[r2SCAN meta-GGA] YScPtGa (#38): Drude plasma frequency = 3.22 eV, square root of the mean-square Fermi velocity = 3.50 ×10⁵ m/s, ρλ = 18.2 ×10⁻¹⁶ Ω m², min. plasma freq. = 2.11 eV, maximum plasma frequency = 4.33 eV, ρλ product along the best axis = 11.6 ×10⁻¹⁶ Ω m²
[r2SCAN meta-GGA] ZnAs (Cm): bare intraband plasma frequency ħω_p = 1.71 eV, smallest principal value of unscreened ħω_p = 0.81 eV, first (lowest) plasmon energy = 15.34 eV, threshold photon energy ħω_ib for interband absorption = 0.56 eV, opaque-surface solar absorptance α_sol = 61 %
[HSE06 hybrid DFT] Si33.33O66.67 glass, interstitial gold atom, averaged over sites (remark: this method failed its lab check; a learned potential made the glass; HSE06 spreads holes too much in silica; often metastable): trap level Et − Ev (2+/1+) = -0.13 eV, trap depth Ec − Et (2+/1+) = 7.62 eV
[r2SCAN+rVV10] CrSbTe4 (C2/m): abs(m_spin) on Cr (SOC) = 3.08 μB
[r2SCAN+rVV10] BaAl2Te4 (#87): nearest-neighbour Al–Te distance = 2.63 Å, nearest-neighbour Ba–Te distance = 3.55 Å
[r2SCAN+rVV10 with HSE06 band edges] WOF4 (tungsten oxytetrafluoride) (#79), vanadium-on-tungsten substitution: no. of unpaired electrons for defect charge +1 = 2, no. of unpaired electrons for defect charge 0 = 1, no. of unpaired electrons for defect charge -1 = 0.00
[r2SCAN meta-GGA] Hf2AgGa3 (#8): 11 component of the elastic stiffness tensor in Voigt notation = 213 GPa, 12 component of the elastic stiffness tensor in Voigt notation = 108 GPa, 13 component of the elastic stiffness tensor in Voigt notation = 55.7 GPa, 22 component of the elastic stiffness tensor in Voigt notation = 172 GPa, 23 component of the elastic stiffness tensor in Voigt notation = 130 GPa, 33 component of the elastic stiffness tensor in Voigt notation = 177 GPa
[HSE06 hybrid DFT] 4H-silicon carbide, diffusion of silicon-site boron via silicon vacancies, 2- charge state, unpaired electrons: 3 (remark: this method missed its lab check): migration barrier in the (0 0 1) plane = 3.39 eV
[r2SCAN+D4] Bi2AsSe3 (#164): shear modulus G = 20 GPa, Young's modulus E = 51 GPa
[r2SCAN+rVV10] BaYAgSe3 (#63): shear modulus G = 26.9 GPa, Young's modulus E = 68.5 GPa, Poisson coefficient = 0.27, theoretical density = 5.92 g cm⁻³, hydrostatic bulk modulus = 50.4 GPa, elastic anisotropy (universal index) = 0.63
[r2SCAN+U+rVV10] Cs2WCl4F2 (#12): F 2p orbital occupancy per atom = 5.6, occupied F 2p band center relative to the valence band maximum = -4.75 eV
[DFT (PBEsol)] ordered AlP0.5As0.25Sb0.25 (#25): longitudinal wave velocity of the polycrystalline aggregate = 6.149 km/s, polycrystalline shear wave velocity = 3.433 km/s, Debye temperature ΘD from the average sound velocity = 399.8 K